Computed values

compound & space group & case & functional & result \\
\hline
NaGaCl$_{3}$Br & Cm & ordered, space group Cm, 44% unlike pairs & DFT-r2SCAN & heat of formation -1.55 eV per atom \\
HfRhPtZn & I$\bar{4}$m2 & - & DFT-r2SCAN & heat of formation -0.96 eV per atom \\
Be(H$_{2}$PO$_{2}$)$_{2}$ & P4$_{1}$2$_{1}$2 & - & r2SCAN and r2SCAN+rVV10 & ordinary refractive index 1.575; refractive index n$_{c}$ (E ∥ c) 1.557 \\
GeVTe$_{3}$ & P$\bar{1}$ & - & r2SCAN+rVV10 & density of states at the Fermi level with spin-orbit coupling 0.23 per eV per atom \\
Pt$_{6}$Pd$_{5}$Si & Cmmm & lattice parameters set to Pt$_{6}$Ni$_{5}$Si values & DFT-PBEsol & theoretical bandgap energy 0.00 eV \\
Ba$_{2}$BiF$_{8}$ & Imm2 & - & DFT-r2SCAN & rms vibrational amplitude of F in the a direction at 298 K 0.133 Å; rms displacement of F along the b axis at 298 K 0.147 Å; rms vibrational amplitude of fluorine in the c direction at 298 K 0.143 Å \\
SrC$_{6}$H & P$\bar{6}$m2 & - & DFT-r2SCAN & bulk resistivity at room temperature 10.4 μΩ·cm \\
LiCa$_{7}$Ge$_{3}$H$_{3}$ & Pnma & $\mathrm{La_{Ca}}$ defect, 8d: 0.09, 0.11, 0.94 & r2SCAN with HSE06 band edges & number of unpaired electrons per defect of charge +1 0.00; number of unpaired electrons per defect of charge 0 1 \\